C6H4N2O2S (space group P21/c); r2SCAN with spin–orbit coupling; r2SCAN+SOC band gap 2.83 eV
Ga4Al2AsSb5 (space group No. 5), +1% biaxial strain parallel to (001); GGA-PBEsol; directional harmonic mean hole mass ⟨1/mh*⟩⁻¹ 0.060 m0; E_strain 1.592 meV atom⁻¹; ⟨σ∥⟩ (tension positive) 1.007 GPa
Ba2SrRe2O9 (space group No. 166); HSE; calculated bandgap 0.55 eV
BaLaCuSe3 (space group Cmcm), on the lattice of BaYCuSe3; PBEsol0; calculated bandgap 2.40 eV
Ba3In2P4 (space group No. 58); r2SCAN+rVV10; pressure coefficient of the band gap dE_g/dP 34.8 meV/GPa; calculated volume deformation potential of the band gap aV -1.42 eV; calculated volume deformation potential of the minimum direct band gap -1.42 eV; bulk modulus under hydrostatic loading 40.9 GPa
InAl4P3As2 (space group No. 119); r²SCAN; lowest optical-branch frequency at the BZ center (negative for an imaginary mode) 59.41 cm^-1
AgInGeTe4 (space group No. 82); r2SCAN+rVV10; √⟨u²⟩ per Cartesian component for Ag at 298 K 0.155 Å; √⟨u²⟩ per Cartesian component for In at 298 K 0.129 Å; √⟨u²⟩ per Cartesian component for Ge at 298 K 0.115 Å; √⟨u²⟩ per Cartesian component for Te at 298 K 0.122 Å
vacancy-ordered double perovskite Rb2SnBr6 (space group Fm-3m); LDA; average volume per atom 30.6 Å³/atom